ZrIrGe2 (Immm)
functional: r2SCAN
DOS at E_F with SOC: 0.33 per eV per atom

Ag2HgBr2I2 (P1)
functional: PBEsol
heat of formation: -0.45 eV atom⁻¹

HfZr2Ni4Sb4 (I-42m)
functional: r2SCAN shifted to the HSE06 gap
calculated absorption onset relative to the band gap: 0.62 eV
threshold energy for direct absorption of 10 per micrometer: 1.74 eV
589 nm absorption coefficient due to k-conserving transitions: 35 per μm
η_max of an ideal 0.5 μm thick solar cell (direct transitions only): 15.5 %

SrThBr6 (Pmma), La_Sr
functional: r2SCAN+rVV10 with HSE06 band edges
remark: further charges may be stable; Its formation energy is below zero at every Fermi level, so either the crystal takes up this defect in bulk, or a competing phase that would limit it isn't listed
no-phonon line energy for hole trapping by the defect in charge state 0: 3.16 eV
relaxation energy for hole capture in charge state 0: 0.56 eV
mean phonon energy of the q → q + 1 hole-capture transition with q = 0: 17 meV
lower-bound Huang-Rhys factor for capture of a hole by the defect with charge 0: 33.7
ΔE_b (classical, nonradiative hole capture, q = 0): 3.05 eV
E_em (radiative h⁺ capture, initial charge 0): 2.61 eV

FeCrO3 (R-3)
functional: r2SCAN+U and HSE06
highest longitudinal-optic (LO) polar mode frequency: 702 1/cm

Sc3Fe2Co6Ni (R-3m)
functional: PET-OMat-S (machine-learned potential)
bulk elastic modulus: 128 GPa

strontium hexaferrite (SrFe12O19)
functional: HSE06+D3
remark: D3 may have made this false
heat of formation: -1.87 eV atom⁻¹

DyAl3 (R-3m)
functional: r2SCAN
electronic density of states at the Fermi level N(E_F): 0.29 per eV per atom